Calculated properties

Q: What does r²SCAN, harmonic give for trigonal Sc-Pt-In compound ScPt2In2 (space group #164)?
A: The ratio of the frequencies just above and just below the lowest phonon gap in r2SCAN (1 for a gapless spectrum) is 1.11, the E_ZPE (r2SCAN) is 23.8 meV/atom and the r2SCAN phonon entropy Sph(298 K) is 200.0 J/(mol K).

Task: estimate the r²SCAN, harmonic result for Ti2Os2Ir2ZnSi (space group R-3m) (element: Zn).
Answer: ratio of the frequencies just above and just below the lowest phonon gap in r2SCAN (1 for a gapless spectrum) 1.04, E_ZPE (r2SCAN) 37.8 meV/atom, r2SCAN phonon entropy Sph(298 K) 230.4 J/(mol K), r2SCAN Zn-projected mean phonon frequency ⟨ω⟩ 195 1/cm, r²SCAN average force constant of zinc 154 N/m and one-dimensional root-mean-square displacement of zinc at 0 K from r2SCAN 0.0378 Å